Computed values

hybrid DFT (HSE06) predicts that the strontium silver lead chloride Sr$_{2}$AgPbCl$_{8}$ (space group P$\bar{1}$, #2) has a calculated VBM–CBM gap of 1.52 eV.
r2SCAN + SOC predicts that the potassium lithium rhodium chloride K$_{2}$LiRhCl$_{6}$ (space group P$\bar{3}$m1, #164) has a spin splitting ΔE$_{VB}$ of 0.00 meV, a VB spin-splitting coefficient α of 0.00 eV Å, a conduction-electron spin splitting of 0.00 meV and a conduction-band spin-splitting coefficient α of 0.00 eV Å.